According to HSE06 with r²SCAN's spin-orbit shift, WSeTe on PtTe2 has a theoretical lower sheet's gap of 0.646 eV and a theoretical upper sheet's gap of 1.493 eV.